Computed values

r2SCAN+U+rVV10 gives rhombohedral CrCl₃ a conventional cell volume (hexagonal axes, 24 atoms) of 533.0 Å³ and a volume per atom of 22.21 Å³.